Simulation summary

With r²SCAN+rVV10, we obtain for In2KLiS4 [I-42m] a net moment of 0.00 μB/formula unit.

Calculations on ReHfTe4 [P3m1] with r²SCAN+rVV10 (remark: another spin order may be lower) yield a total spin moment of 1.78 μB per formula unit.